PET-OMAD-S+D3(BJ) (machine-learned potential) gives Ba4MgS5 [R-3m, No. 166] a volume per atom of 28 Å³/atom.
r2SCAN predicts that Sc2GaSi [Amm2, No. 38] has an imaginary part of the interband dielectric function at 3 eV of 12 and an imaginary part of the interband dielectric function at 5 eV of 11.